Simulation summary

* rock salt hafnium monocarbide: PBEsol Poisson's ratio (Hill average) 0.202, longitudinal speed of sound in a polycrystal 6.266 km/s, transverse speed of sound in a polycrystal 3.831 km/s, elastic Debye temperature 546.4 K [experiment: Poisson's ratio 0.18 (cubic), Debye temperature 553 K (from elastic constants, per gram-atom of alloy)]
* TaWN2 (P-6m2): PBEsol electrons' mean free path at 300 K 3.410 nm